Calculated properties

compound  symmetry  theory  remark  result
Pu2Mo3Si4  No. 14  r2SCAN  -  unit-cell volume (Z = 2) 304.4 Å³; volume per atom 16.91 Å³
In2SnTe2  No. 12  r2SCAN+rVV10  -  volume of the conventional unit cell (Z = 4) 658.2 Å³; volume per atom 32.91 Å³
TiNb2B6  No. 166  r2SCAN  -  conventional cell volume (hexagonal axes) 243.1 Å³; number of atoms in the cell 27
Sr2CuNiGeSi  Pmm2  PBEsol  doubtful: it relaxed to a cell whose proportions differ from the given one's by over 8%  conventional cell volume (Z = 1) 132.9 Å³
MnVOF4  No. 9  PBE  -  conventional cell volume 368.5 Å³; number of atoms in the cell 28; volume per atom 13.16 Å³
Sr2CaS3  P-3m1  SCAN  -  volume of the conventional unit cell 155.7 Å³; number of atoms in the cell 6
zinc-blende ZnS  No. 216  PET-OMAD-S (machine-learned potential)  -  unit-cell volume 153.8 Å³; number of formula units Z 4
Ba2Ir4Si5  No. 63  r2SCAN  -  volume of the conventional unit cell (44 atoms) 836.9 Å³